Simulation summary

Crystal & Space group & Functional & Result \\
\hline
monoclinic Y2Si2O7(110)/rhombohedral NaLuS2(0001) & - & r²SCAN+rVV10 & separation work 0.64 J m⁻²; d_min (film–substrate) 2.13 Å; interface dipole 2.41 eV \\
orthorhombic Ba3O2(AsO4) & Cmc2_1 & r2SCAN & number of electrons in occupied 5p states per Ba atom 5.9; VBM-referenced center of mass of the occupied Ba 5p partial DOS -10.59 eV; number of electrons in occupied 4s states per As atom 0.5; VBM-referenced center of mass of the occupied As 4s partial DOS -8.20 eV; number of electrons in occupied 4p states per As atom 1.2; VBM-referenced center of mass of the occupied As 4p partial DOS -4.81 eV \\
trigonal Cs3Ag2MnBr9 & P-3m1 & r²SCAN+U+rVV10 & magnetic moment 0.00 μB per atom \\
boralsilite (Al16Si2B6O37) & - & r2SCAN & density-of-states mass of conduction electrons 0.56 m₀; CB effective density of states at 300 K 1e+19 cm⁻³; spacing of the two lowest CBs 0.63 eV; hole eff. mass 12 m₀; m_dh* 8.7 m₀; effective density of states in the valence band at 300 K 6.4e+20 cm⁻³ \\